First-principles data

We ran r2SCAN on Y5Rh2Ir in Pbam and found that its E_above_hull is 51 meV/atom, its crystal binding energy relative to isolated atoms is 5.54 eV/atom, its DOS at the Fermi level is 0.49 per eV per atom, its band-structure Sommerfeld coefficient γ_band is 9.28 mJ/(mol K²), its theoretical density is 7.23 g/cc and its energy of formation including the spin-orbit interaction is -0.708 eV/atom.